- A15 V₃Al: r2SCAN meta-GGA Fermi-level DOS projected onto V 3d orbitals (per eV per V atom) 1.01, Fermi-level DOS projected onto Al 3p orbitals (per eV per Al atom) 0.26
- Y₄Mg₃Au (space group P4/mmm): r2SCAN meta-GGA Fermi-level DOS projected onto Y 4d orbitals (per eV per Y atom) 1.00, Fermi-level DOS projected onto Au 5d orbitals (per eV per Au atom) 0.078
- Pd₃Au₂Al₄ (space group C2/m): r2SCAN meta-GGA Fermi-level DOS projected onto Pd 4d orbitals (per eV per Pd atom) 0.16, Fermi-level DOS projected onto Au 5d orbitals (per eV per Au atom) 0.061, Fermi-level DOS projected onto Al 3p orbitals (per eV per Al atom) 0.23
- Sr₂AuTe (space group Cmcm): r2SCAN+rVV10 Fermi-level DOS projected onto Sr 4d orbitals (per eV per Sr atom) 0.51, Fermi-level DOS projected onto Au 5d orbitals (per eV per Au atom) 0.036, Fermi-level DOS projected onto Te 5s orbitals (per eV per Te atom) 0.005, Fermi-level DOS projected onto Te 5p orbitals (per eV per Te atom) 0.047
- Sc₅Ni₉Si₇ (space group P6̄): r2SCAN meta-GGA Fermi-level DOS projected onto Sc 3d orbitals (per eV per Sc atom) 0.44, Fermi-level DOS projected onto Ni 3d orbitals (per eV per Ni atom) 0.27, Fermi-level DOS projected onto Si 3p orbitals (per eV per Si atom) 0.24
- MoRu₂ (space group C2/m): r2SCAN meta-GGA Fermi-level DOS projected onto Mo 4d orbitals (per eV per Mo atom) 0.80, Fermi-level DOS projected onto Ru 4d orbitals (per eV per Ru atom) 0.61
- NbPd5Zn4 (space group P4/mmm): r2SCAN meta-GGA Fermi-level DOS projected onto Nb 4d orbitals (per eV per Nb atom) 1.22, Fermi-level DOS projected onto Pd 4d orbitals (per eV per Pd atom) 0.18, Fermi-level DOS projected onto Zn 3d orbitals (per eV per Zn atom) 0.007
- Ta₅Ru₆Sb (space group Immm): r2SCAN meta-GGA Fermi-level DOS projected onto Ta 5d orbitals (per eV per Ta atom) 0.69, Fermi-level DOS projected onto Ru 4d orbitals (per eV per Ru atom) 0.51, Fermi-level DOS projected onto Sb 5s orbitals (per eV per Sb atom) 0.056, Fermi-level DOS projected onto Sb 5p orbitals (per eV per Sb atom) 0.11
- Hf₄ZnC₂ (space group Cmcm): r2SCAN meta-GGA Fermi-level DOS projected onto Hf 5d orbitals (per eV per Hf atom) 0.55, Fermi-level DOS projected onto Zn 3d orbitals (per eV per Zn atom) 0.026, Fermi-level DOS projected onto C 2p orbitals (per eV per C atom) 0.092
- CoNi5Pt2 (space group I4/mmm): r2SCAN meta-GGA Fermi-level DOS projected onto Co 3d orbitals (per eV per Co atom) 0.65, Fermi-level DOS projected onto Ni 3d orbitals (per eV per Ni atom) 1.13, Fermi-level DOS projected onto Pt 5d orbitals (per eV per Pt atom) 0.60
- Y₃Fe₄Si₄ (space group I4̄3m): r2SCAN meta-GGA Fermi-level DOS projected onto Y 4d orbitals (per eV per Y atom) 0.42, Fermi-level DOS projected onto Fe 3d orbitals (per eV per Fe atom) 1.22, Fermi-level DOS projected onto Si 3p orbitals (per eV per Si atom) 0.21
- LaRhPtGe₂ (space group P4/nmm): r2SCAN meta-GGA Fermi-level DOS projected onto La 5d orbitals (per eV per La atom) 0.54, Fermi-level DOS projected onto La 4f orbitals (per eV per La atom) 0.060, Fermi-level DOS projected onto Rh 4d orbitals (per eV per Rh atom) 0.45, Fermi-level DOS projected onto Pt 5d orbitals (per eV per Pt atom) 0.18, Fermi-level DOS projected onto Ge 4s orbitals (per eV per Ge atom) 0.042, Fermi-level DOS projected onto Ge 4p orbitals (per eV per Ge atom) 0.27
- Cr₅Ir₆Ga (space group Immm): r2SCAN meta-GGA Fermi-level DOS projected onto Cr 3d orbitals (per eV per Cr atom) 0.92, Fermi-level DOS projected onto Ir 5d orbitals (per eV per Ir atom) 0.69, Fermi-level DOS projected onto Ga 4s orbitals (per eV per Ga atom) 0.095, Fermi-level DOS projected onto Ga 4p orbitals (per eV per Ga atom) 0.23
- Ca2MgSnN (space group P4/mmm): r2SCAN meta-GGA Fermi-level DOS projected onto Ca 3d orbitals (per eV per Ca atom) 0.21, Fermi-level DOS projected onto Sn 5s orbitals (per eV per Sn atom) 0.010, Fermi-level DOS projected onto Sn 5p orbitals (per eV per Sn atom) 0.91, Fermi-level DOS projected onto N 2p orbitals (per eV per N atom) 0.29
- Mn₃CoNi₁₂ (space group P4/mmm): r2SCAN meta-GGA Fermi-level DOS projected onto Mn 3d orbitals (per eV per Mn atom) 0.16, Fermi-level DOS projected onto Co 3d orbitals (per eV per Co atom) 1.75, Fermi-level DOS projected onto Ni 3d orbitals (per eV per Ni atom) 0.53
- Mg₄Pd₉Al₂₄ (space group P1̄): r2SCAN meta-GGA Fermi-level DOS projected onto Pd 4d orbitals (per eV per Pd atom) 0.092, Fermi-level DOS projected onto Al 3p orbitals (per eV per Al atom) 0.24